## cadmium polonide (F4̄3m, No. 216)
r²SCAN results
electron-phonon coupling λ with 0.05 holes per atom in r2SCAN: 0.25
logarithmic mean energy of the phonons that couple with 0.05 holes per atom in r2SCAN: 3.3 meV
superconducting temperature by anisotropic theory with 0.05 holes per atom in r2SCAN: 0.0 K
superconducting temperature with 0.05 holes per atom in r2SCAN: 0.0 K